Computed values

crystal; symmetry; method; result
Cd4SeTe3; No. 8; PBEsol; "volume of the conventional unit cell 517.7 Å³; number of formula units Z 2"
NbGe2; I4/mmm; MACE-MPA-0 (machine-learned potential); "conventional cell volume (Z = 2) 100.2 Å³; volume per atom 16.71 Å³"
SrAg7Al5; Imm2; r²SCAN; unit cell volume (Z = 2) 469.8 Å³
Eu3P6O6N8; No. 147; r²SCAN; "unit-cell volume 277.4 Å³; number of atoms in the cell 23; volume per atom 12.06 Å³"
CaNiRuSi2; No. 119; HSE06; "volume of the conventional unit cell 158.2 Å³; number of formula units Z 2"
Sn4C2AsSe; No. 187; PBEsol; "unit-cell volume (Z = 1) 147.4 Å³; volume per atom 18.43 Å³"
CoPtCu2Al4; No. 99; PBEsol; "unit-cell volume (Z = 1) 102.9 Å³; volume per atom 12.86 Å³"
K3NaBr4; No. 221; PET-OMAD-S (machine-learned potential); "cell volume 265.9 Å³; number of formula units Z 1"